{"compound": "trigonal Ag2CaSrAs2", "space_group": "P-3m1, No. 164", "method": "GGA-PBEsol", "bulk modulus K [GPa]": 59}